Computed values

Formula & Space group & Case & Theory & Remark & Result \\
\hline
SrPuF$_5$ & C2/c & - & DFT (r2SCAN) & - & Pu-site μ$_{spin}$ magnitude (incl. SOC) 4.28 μB \\
Nb3Ir & Pm-3n & - & DFT (r2SCAN) & - & shear elastic modulus 111 GPa; E-modulus 287 GPa \\
Rb$_2$SrGeCl$_6$ & P2$_1$/c & - & r2SCAN+rVV10 & - & formation energy -2.1 eV atom⁻¹ \\
Hf$_4$TlGaPbN$_2$ & Pmn2$_1$ & compare: mixture & RPBE & - & volume V from the Hammer–Hansen–Nørskov functional (RPBE) 18.61 Å³ per atom; formation energy computed using the RPBE functional -0.717 eV atom⁻¹ \\
Fr$_4$ZnP$_2$ & R$\bar{3}$m & - & DFT (r2SCAN) & - & bulk modulus 14 GPa \\
Li$_3$Tl & Fm$\bar{3}$m & (111) plane strained biaxially by +1% & DFT (r2SCAN) & without LO-TO splitting & top zone-centre optical mode 350 cm-1 \\
MnIr$_6$In$_5$ & Cmmm & 193Ir nuclear gamma resonance (NGR) spectrum & DFT (r2SCAN) & - & ⟨δ⟩ relative to Ir metal -1.55 mm/s \\
C-H glass (10 at.% H, balance C, 2.588 g/cc) & - & - & r2SCAN+rVV10 & a learned potential made the glass; this method failed its lab check; its conductivities tend to be low & AF thermal conductivity at 100 K 0.437 W m⁻¹ K⁻¹; AF thermal conductivity at 150 K 0.821 W m⁻¹ K⁻¹; AF thermal conductivity at 200 K 1.21 W m⁻¹ K⁻¹; AF thermal conductivity at 250 K 1.57 W m⁻¹ K⁻¹; AF thermal conductivity at 400 K 2.36 W m⁻¹ K⁻¹; AF thermal conductivity at 500 K 2.68 W m⁻¹ K⁻¹ \\
K$_2$NaInSb$_2$ & Cmce & (110) facet, K-terminated, with Sb and In beneath, from the bulk band edges & r2SCAN+rVV10 & - & surface EA 2.7 eV \\
Ta$_3$W$_5$ & I$\bar{4}$m2 & - & BEEF-vdW & - & DOS within ~0.2 eV of E$_F$ 0.473 states/eV per atom \\
TiGeTe$_6$ & C2/m & F substitutional on Te (F$_{\mathrm{Te}}$), most favourable growth environment for this defect, position 4i, (x, y, z) = (0.35, 0, 0.98) & r2SCAN+rVV10 with HSE06 band edges & further charges may be stable & formation energy at the VBM for charge state +1 1.61 eV; formation energy at the VBM for charge state 0 2.05 eV; formation energy at the VBM for charge state -1 2.19 eV \\
Ba$_2$CaIn$_2$As$_4$ & C2/m & - & r2SCAN+rVV10 & - & C$_{44}$ 18.5 GPa; C$_{55}$ 21.5 GPa; C$_{66}$ 28.6 GPa; C$_{15}$ -2.3 GPa; C$_{25}$ -1.7 GPa; C$_{35}$ 3.7 GPa \\